Simulation summary

[r²SCAN] monoclinic Ce2GdRu2 (C2/c, #15): total magnetic moment per formula unit = 0.00 μB